DFT results

[DFT (r2SCAN)] SrIrGa4 in Cmcm: colour CIELAB (L*) = 84, colour CIELAB (a*) = 1, colour CIELAB (b*) = 3, colour CIELAB (C*) = 3
[MACE-MPA-0 (machine-learned potential)] AgAu2Cu9 in P-3m1, No. 164: bulk modulus = 129 GPa
[DFT (r2SCAN)] FeZr2S4 in Cm, No. 8: distance to the next valence band of its spin = 0.26 eV
[r2SCAN+rVV10 and r2SCAN] tetragonal silver cadmium iodide in I-42m, No. 121: strongest infrared line = 110 cm-1, strongest infrared line's intensity = 89.6 km/mol, total infrared intensity = 331 km/mol, highest polar longitudinal frequency = 153 cm-1
[DFT (r2SCAN)] MgRu2P in Cmcm, No. 63: elastic constant (C44) = 110 GPa, elastic constant (C55) = 102 GPa, elastic constant (C66) = 74.8 GPa
[DFT (r2SCAN)] BaMg2AuGe in I4mm, No. 107: field gradient Vzz (Ba) = 9.97 ×10²¹ V/m², field gradient's asymmetry (Ba) = 0.00, quadrupole coupling size (Ba) = 56.9 MHz, highest NQR line (Ba) = 28.5 MHz, field gradient Vzz (Mg) = -0.46 ×10²¹ V/m², field gradient's asymmetry (Mg) = 0.77
[r2SCAN+rVV10] Sr8Bi4OF2 in I4/mmm: mean electron mass = 0.55 electron masses
[hybrid DFT (HSE06)] beta-gallium oxide in C2/m, No. 12, nearest-neighbor Li_i–S_O pair: binding energy (positive if they attract) (S_O(+2) + Li_i(+1) → S_O–Li_i(+3)) = -0.46 eV, binding energy (positive if they attract) (S_O(0) + Li_i(+1) → S_O–Li_i(+1)) = 0.03 eV